First-principles data

Calculations on n-type carriers in La₃YO₆ (R-3, #148) with r2SCAN + spin-orbit coupling yield a Seebeck coefficient at 900 K (doping 1e+18 per cm³) of -575 μV/K, a Seebeck coefficient at 900 K (doping 1e+19 per cm³) of -378 μV/K, a Seebeck coefficient at 900 K (doping 1e+20 per cm³) of -190 μV/K and a Seebeck coefficient at 900 K (doping 1e+21 per cm³) of -52 μV/K.

Calculations on the (10-10) surface of CaCl2·6H2O (P321) (ending in H over ClH2) with r2SCAN+rVV10 yield a surface energy of 0.31 J/m².